Crystal, Symmetry, Theory, Result
rhombohedral Zn₁₇Al₂, R3̄m, DFT (r2SCAN), "unit-cell volume (hexagonal axes, Z = 3) 882.9 Å³"
tetragonal SrNiGe₃, I4mm, DFT (r2SCAN), unit-cell volume (10 atoms) 189.9 Å³; volume per atom 18.99 Å³
Ga7PAs6, I-4m2, DFT-PBEsol, unit-cell volume 623.6 Å³; number of formula units Z 2
triclinic RuWO₆, P1̄, r²SCAN+rVV10, unit-cell volume (Z = 4) 381.8 Å³; volume per atom 11.93 Å³
triclinic CaAs₃, P1̄, DFT (r2SCAN), unit-cell volume 187.4 Å³; number of atoms in the cell 8
cubic NbRu₂Al, Fm3̄m, DFT (LDA), unit-cell volume (16 atoms) 226.8 Å³; volume per atom 14.18 Å³
tetragonal elemental lead, I4₁/amd, DFT-PBE, unit-cell volume (4 atoms) 134.7 Å³
tetragonal Cu₃AsTe₄, I4̄2m, SOGGA, unit-cell volume 408.6 Å³; number of formula units Z 2
Na6VO4(O2)2, P21/m, DFT (r2SCAN), unit-cell volume (30 atoms) 419.7 Å³; volume per atom 13.99 Å³
CsAuHgTe2, Cmme, DFT-PBEsol, unit-cell volume (Z = 4) 718.2 Å³
trigonal PbCd₂SSe₂, P3m1, DFT-PBEsol, unit-cell volume (Z = 1) 139.5 Å³
orthorhombic KSbClF₃, Pbca, PBE0, unit-cell volume (Z = 8) 993.6 Å³